Computed values

## AgGePd6 (P4/mmm)
r2SCAN results
cell volume per atom: 15.1 Å³ per atom

## conichalcite (AsCaCuHO5)
r2SCAN results
remark: without LO-TO splitting
highest phonon wavenumber at q = 0 (without LO–TO splitting): 3295 cm⁻¹

## Hf3Lu4O12 (P-1)
r2SCAN results
formation energy relative to the convex hull: 0.0 meV atom⁻¹
E_coh per atom: 7.56 eV per atom
volumetric mass density: 9.94 g cm⁻³
E_form (SOC): -3.844 eV per atom

## GaPdZr2 (P4/mmm)
HSE06 results
electronic DOS in a window of about ±0.4 eV centered on the Fermi energy: 0.631 states/eV per atom
modulus of rigidity (Hill average): 35.25 GPa
Young's modulus (Voigt–Reuss–Hill average): 96.63 GPa
elastic stiffness c11: 134.4 GPa
elastic stiffness c12: 111.7 GPa
elastic stiffness c13: 115.6 GPa

## Hf2Pd3Au4 (C2/m), +0.8% uniaxial strain along [010]
r2SCAN results
electronic DOS in a window of about ±0.2 eV centered on the Fermi energy: 0.306 states/eV per atom
E_strained − E_unstrained: 0.383 meV atom⁻¹
axial stress under uniaxial loading (tensile positive): 0.822 GPa

## La3BeAlS7 (P63), Be vacancy, in the growth that favours it most
r²SCAN with HSE06 band edges results
remark: further charges may be stable
E_form (EF at midgap): 1.43 eV

## As4Ca3Cd2Cu2 (P-3m1), (11-20) biaxial strain, ε = -1.5%
HISS results
cell volume per atom: 21.4 Å³ per atom

## AgHf3Rh4 (R-3m)
r2SCAN results
DOS at the Fermi level: 0.62 per eV per atom

## HMnO9Sr2V2 (P21)
r²SCAN+U results
principal component of the electric field gradient at the manganese site: -4.09 ×10²¹ V/m²
Mn quadrupolar asymmetry parameter ηQ: 0.26
magnitude of e²qQ/h at the Mn site: 32.6 MHz
highest-frequency Mn NQR line: 9.66 MHz
principal component of the electric field gradient at the hydrogen site: 2.43 ×10²¹ V/m²
H quadrupolar asymmetry parameter ηQ: 0.04

## O3VZn (P-1)
r²SCAN+U results
Curie temperature: 25 K
magnetic transition temperature (MFA): 41 K
ΘCW: 41 K
spin wave (SW) bandwidth WSW: 39 meV
spin wave stiffness parameter Dsw: 28 meV Å²
exchange stiffness constant: 0.22 pJ/m

## P63/mmc Mg(10-11) on P21/c Mg3P2O8(011)
r²SCAN+rVV10 with HSE06 band edges results
remark: this method failed a lab check: a barrier's change between two metals on one substrate
ΦBn: 1.78 eV
ΦBp: 5.47 eV

## AuCTi2 (R-3m)
r2SCAN results
imaginary part of the interband dielectric function at 0.5 eV: 56
imaginary part of the interband dielectric function at 0.75 eV: 77
imaginary part of the interband dielectric function at 1 eV: 44
imaginary part of the interband dielectric function at 1.25 eV: 29
imaginary part of the interband dielectric function at 1.5 eV: 20
imaginary part of the interband dielectric function at 2 eV: 9.3

## grossite (Al4CaO7), T/K = 600
r2SCAN results
median phonon MFP for thermal transport: 12 nm
median vg of heat-carrying phonons: 3.8 km s⁻¹
median phonon lifetime (heat-carrying modes): 2.6 ps

## Ni6TaZn5 (Cmmm)
r2SCAN results
distance between the nearest nickel and zinc atoms: 2.48 angstrom
distance between the nearest tantalum and nickel atoms: 2.53 angstrom

## TiPdGe (P-62m)
LDA (VWN) results
electronic DOS in a window of about ±0.2 eV centered on the Fermi energy: 0.557 states/eV per atom

## Ir3O8W (Immm)
r2SCAN results
cell volume per atom: 10.9 Å³ per atom